Calculated properties

[r2SCAN meta-GGA] orthorhombic LaYCo (Immm, No. 71): cell volume V (12 atoms) = 312.6 Å³